## ZrGeTe4 [Cmc21]
HSE06+D3 results
volume of the conventional unit cell (Z = 4): 654.2 Å³

## cinnabar HgTe [P3121]
PBE results
unit cell volume: 202.5 Å³
number of formula units Z: 3

## orthorhombic NdCu₆In₆ [Immm, No. 71]
r2SCAN results
unit cell volume: 460.5 Å³
number of atoms in the cell: 26

## CuC<sub>6</sub>N<sub>4</sub>H<sub>6</sub> [P2<sub>1</sub>/c]
r²SCAN+rVV10 results
unit cell volume: 680.7 Å³
number of atoms in the cell: 68

## SiGe [P2<sub>1</sub>/m]
r2SCAN results
conventional cell volume: 256.3 Å³
number of formula units Z: 6
volume per atom: 21.36 Å³

## tetragonal dysprosium pyrogermanate
PBEsol results
volume of the conventional unit cell (44 atoms): 571.6 Å³
volume per atom: 12.99 Å³

## Co8Ga [I4/mmm]
GAM results
cell volume V: 205.1 Å³
number of atoms in the cell: 18
volume per atom: 11.39 Å³

## MgCd<sub>2</sub>Sn [P4/mmm]
PBEsol results
volume of the conventional unit cell: 88.38 Å³
number of atoms in the cell: 4

## Pt3Ni4 [R3m]
r2SCAN results
cell volume (hexagonal axes): 274.7 Å³
number of formula units Z: 3

## L12 FePd<sub>3</sub> [Pm-3m]
r2SCAN results
unit-cell volume: 57.52 Å³
number of atoms in the cell: 4

## Ge<sub>3</sub>N<sub>2</sub> [R3m]
PBEsol results
unit cell volume (hexagonal axes, Z = 3): 200.1 Å³

## CsGeI<sub>2</sub>Br [Pmmm]
SevenNet-0 (machine-learned potential) results
unit cell volume: 202.8 Å³
number of atoms in the cell: 5
volume per atom: 40.56 Å³

## ScZr2In3 [Cmmm]
r2SCAN results
cell volume (12 atoms): 264.2 Å³

## Ti<sub>6</sub>O [P-31m]
GFN1-xTB (tight binding) results
volume of the unit cell (7 atoms): 110.6 Å³

## Ge<sub>3</sub>As<sub>4</sub> [P6<sub>3</sub>/m]
LDA results
unit-cell volume: 356.5 Å³
number of formula units Z: 2

## In6P3AsSb2 [P3m1]
PBEsol results
unit cell volume (12 atoms): 345.4 Å³
volume per atom: 28.79 Å³

## CrMn2Al5 [I4/mmm]
SevenNet-l3i5 (machine-learned potential) results
unit-cell volume: 220.9 Å³
number of atoms in the cell: 16

## Pd<sub>7</sub>ZnSb<sub>2</sub> [I4/mmm]
r2SCAN results
unit cell volume: 346.6 Å³
number of atoms in the cell: 20

## tantalum nitride (TaN) [P6<sub>3</sub>/mmc]
PBE results
cell volume: 42.36 Å³
number of formula units Z: 2

## TiSnSe2 [R-3m]
r2SCAN results
unit cell volume (hexagonal axes): 290.4 Å³
number of formula units Z: 3

## EuZnF<sub>4</sub> [Cmcm]
PBE+U results
unit-cell volume (Z = 4): 361.9 Å³
volume per atom: 15.08 Å³

## KYS2 [R-3m]
r2SCAN results
unit cell volume (hexagonal axes): 310.5 Å³
number of atoms in the cell: 12

## CaPb [P4/mmm]
r2SCAN results
unit cell volume: 59.13 Å³
number of formula units Z: 1

## calcium fluoride (CaF<sub>2</sub>) [P4<sub>2</sub>/mnm]
PET-MAD-S 1.6+D3(BJ) (machine-learned potential) results
volume of the unit cell: 94.62 Å³
number of atoms in the cell: 6
volume per atom: 15.77 Å³